Calculations on NiPd₁₄Ga (Amm2) with DFT-r2SCAN yield a local magnetic moment on Ni of 1.18 μB.

With DFT-r2SCAN, we obtain for Sr₂AsN₂ (C2/m) a theoretical minimum direct band gap of 0.42 eV.

Calculations on Co5Ru4 (I4/mmm) with DFT-r2SCAN yield an E_form of 0.19 eV/atom.

Calculations on CoPt₉Ga₂ (P4/mmm) with DFT-r2SCAN yield a Co 3d orbital occupancy per atom of 7.5, an occupied Co 3d band center relative to the Fermi level of -3.04 eV, a Pt 5d orbital occupancy per atom of 8.9, an occupied Pt 5d band center relative to the Fermi level of -3.53 eV, a Ga 4s orbital occupancy per atom of 1.3 and an occupied Ga 4s band center relative to the Fermi level of -6.94 eV.

Calculations on MoSi₂N₄ monolayer supported on AuIn₂(111) with r2SCAN+rVV10 yield an unrelaxed interfacial cleavage energy of 0.294 J/m^2, a sheet-to-surface distance of 3.31 Å, a contact work function of 4.11 eV and an E_vac(with sheet) − E_vac(without sheet) of -0.379 eV.

With DFT-r2SCAN, we obtain for BiMgO₃ (R3̄) a m_h* (ab plane) of 2.7 m0 and a m*_h,∥c of 1.5 m0.

Calculations on Nb₃SI₃Br₄ (P3m1) with r2SCAN+rVV10 yield a m_e* (∥ ab) of 4.9 m0 and a c-axis electron effective mass of 1.2 m0.

Calculations on Ruddlesden-Popper Ba2ZrO4 (I4/mmm) with Boltzmann equation in r2SCAN yield a ratio of coherence conductivity κ_c to total lattice thermal conductivity κ_L at 300 K (BTE with the r2SCAN functional) of 8.38 %, an anisotropy factor κ_lat(max)/κ_lat(min) at T = 300 K from the BTE with the r2SCAN meta-GGA of 1.32, a smallest principal value of the lattice thermal conductivity tensor at 300 K calculated with the r²SCAN functional of 2.98 W m⁻¹ K⁻¹, an average relative linewidth ⟨Γ/ω⟩ at 300 K from the r2SCAN phonon Boltzmann equation of 4.65 % and a mean κ_lat at T = 300 K obtained by solving the phonon Boltzmann equation with r2SCAN force constants of 3.62 W m⁻¹ K⁻¹.

Calculations on interstitial O in Sc2WO6 (P42/mnm) with DFT-HSE06 (remark: further charges may be stable) yield a charge-state transition level (0/2−) referenced to the VBM of 2.18 eV and a charge-state transition level (0/2−) under the CBM of 1.75 eV.

Calculations on Fe₅SiAs (P4/mmm) with DFT (LDA) yield a near-Fermi-level density of states (DOS, window half-width ≈ 0.2 eV) of 1.402 states/eV per atom, a spin polarization near E_F of -43.32 % and a maximum site-projected spin moment of 2.160 μB.

With r2SCAN+U, we obtain for NaMnGeF₅ (C2/c) a m_e* of 2.10 m0.

With HSE06+SOC, we obtain for holes in ScNbPt2Sn2 (Pmn21) a peak relaxation-time-normalized power factor at 300 K of 6.8 ×10¹⁰ W/(m K² s), a peak relaxation-time-normalized power factor at 600 K of 12 ×10¹⁰ W/(m K² s) and a peak relaxation-time-normalized power factor at 900 K of 18 ×10¹⁰ W/(m K² s).

Calculations on Mg₂Rh₁₂P₇ (P6̄) with DFT-r2SCAN yield a L* (CIELAB colour) of 75, an a* (CIELAB colour) of 2, a CIE b* of -3 and a CIELAB chroma C* of 3.

Calculations on a neutral Y-site vacancy in YPd₂In (Fm3̄m) (yttrium chemical potential at its upper limit) with DFT-r2SCAN yield a formation energy of 2.64 eV.

Calculations on Cr₄Ni₁₅Zn (P4/mmm) with DFT-r2SCAN yield a magnetisation μ_0M of 0.38 T and a spin polarization of the density of states at the Fermi level of 88 %.

With DFT-HSE06, we obtain for C₁₈H₁₀F₁₂I₂N₂ (P1̄) a theoretical bandgap energy of 3.52 eV.